formula & space group & case & theory & result \\
\hline
Ca3Ni2Si4 & C2/m & - & r²SCAN & ΔE_hull 68 meV per atom; atomisation energy per atom 4.37 eV per atom; D(E_F) 0.44 per eV per atom; unrenormalised electronic heat capacity coefficient 9.27 mJ/(mol K²); calculated density 3.41 g/cm3 \\
Ni2SbTe & Pbcm & - & r²SCAN & ΔE_hull 43 meV per atom; atomisation energy per atom 3.73 eV per atom; D(E_F) 0.51 per eV per atom; unrenormalised electronic heat capacity coefficient 4.84 mJ/(mol K²); calculated density 8.60 g/cm3; formation energy with SOC -0.190 eV per atom \\
cubic perovskite BaMoO3 & Pm-3m & +1% uniaxial strain along [001], other dimensions held & PBEsol+DMFT & Sommerfeld constant 8.590 mJ/(mol K²) \\
Ac3GaSi3 & Imm2 & - & r²SCAN & ΔE_hull 6 meV per atom; atomisation energy per atom 4.59 eV per atom; D(E_F) 0.44 per eV per atom; unrenormalised electronic heat capacity coefficient 7.21 mJ/(mol K²); calculated density 7.32 g/cm3; formation energy with SOC -0.684 eV per atom \\